Simulation summary

formula	space group	method	remark	result
Sr-Au-In-Ga compound Sr2Au2InGa5	#5	PBEsol	-	cell volume V 429.4 Å³; number of formula units Z 2; volume per atom 21.47 Å³
Ti2GeSi3	#5	MACE-MPA-0 (machine-learned potential)	-	cell volume V 174.3 Å³; number of formula units Z 2
PbSn3O8	P2/m	r²SCAN+rVV10	-	cell volume V 149.6 Å³; number of formula units Z 1; volume per atom 12.47 Å³
CdHgZn6Se8	Cm	Stillinger-Weber (force field)	-	cell volume V 767.0 Å³; number of formula units Z 2
Ba2Fe2Rh2As3P	#5	MACE-MPA-0 (machine-learned potential)	-	cell volume V 414.0 Å³; number of atoms in the cell 20; volume per atom 20.70 Å³
ilmenite-type CdSnO3	-	r2SCAN	-	cell volume V (hexagonal axes, Z = 6) 390.1 Å³; volume per atom 13.00 Å³
Ag3SbSe3	#161	r2SCAN	-	cell volume V (hexagonal axes, Z = 6) 1054 Å³
orthorhombic SnPd	-	r2SCAN	-	cell volume V 155.9 Å³; number of formula units Z 4
Ba8Bi4H2O	#139	r²SCAN+rVV10	-	cell volume V (Z = 2) 1044 Å³; volume per atom 34.79 Å³
cubic Cs2HfBr6	-	r2SCAN	-	cell volume V (36 atoms) 1321 Å³
β-cristobalite SiO2	#122	PBEsol	-	cell volume V 182.0 Å³; number of atoms in the cell 12; volume per atom 15.17 Å³
CsLu7S11	Cmce	r²SCANh	-	cell volume V (Z = 8) 3850 Å³
SnReS3Se	P3m1	rVV10	-	cell volume V 129.3 Å³; number of atoms in the cell 6; volume per atom 21.54 Å³
Fe-Co compound FeCo3	#47	PBEsol	-	cell volume V 42.34 Å³; number of formula units Z 1
lithium tantalum niobium oxide Li2TaNbO6	#146	PBEsol	-	cell volume V (hexagonal axes) 314.8 Å³; number of atoms in the cell 30; volume per atom 10.49 Å³
niobium germanide Nb3Ge	#221	PBE	-	cell volume V (4 atoms) 68.90 Å³
Ba24Pt3ZrTi20O72	#156	r2SCAN	-	cell volume V 1610 Å³; number of atoms in the cell 120
H3OCl	R3m	HSE06+D3	doubtful: two programs disagree under rVV10	cell volume V (hexagonal axes, 15 atoms) 174.5 Å³
copper indium bismuth selenide CuIn2BiSe2	#119	r²SCAN+SOC	-	cell volume V (Z = 2) 347.0 Å³
RbCoO2	Cmce	r2SCAN	-	cell volume V (32 atoms) 546.9 Å³
GeSc2Se4	#160	LDA	-	cell volume V (hexagonal axes, 21 atoms) 470.9 Å³; volume per atom 22.42 Å³
anticotunnite Mg2Si	-	r2SCAN	-	cell volume V (12 atoms) 234.5 Å³
Cs2CeCd3F12	R-3m	r2SCAN	-	cell volume V (hexagonal axes, Z = 3) 1152 Å³
wolframite InTaO4	-	r²SCAN+rVV10	-	cell volume V (12 atoms) 143.9 Å³
lanthanum hafnium arsenide La3HfAs4	#65	r²SCAN+rVV10	-	cell volume V (Z = 2) 422.4 Å³; volume per atom 26.40 Å³
cesium copper chloride Cs10Cu9Cl20	#2	r2SCAN	-	cell volume V 1332 Å³; number of formula units Z 1
titanium boride TiB	#63	r2SCAN	-	cell volume V 84.64 Å³; number of formula units Z 4
BaBF5	#38	HSE06	-	cell volume V 197.4 Å³; number of atoms in the cell 14
Ga4Se3S	P3m1	PBE+D3(BJ)	-	cell volume V (8 atoms) 189.0 Å³; volume per atom 23.62 Å³
barium titanium lead oxide Ba2TiPbO6	#123	SevenNet-0 (machine-learned potential)	-	cell volume V (10 atoms) 147.4 Å³; volume per atom 14.74 Å³
BaBeSiO4	#8	MACE-MPA-0 (machine-learned potential)	-	cell volume V (14 atoms) 196.7 Å³
Co3Ge2S2	#166	PBEsol	-	cell volume V (hexagonal axes) 277.9 Å³; number of formula units Z 3; volume per atom 13.23 Å³